rock salt thorium monocarbide, (100) surface plane by DFT (r2SCAN) → r2SCAN E_ads(N2, molecular) -0.50 eV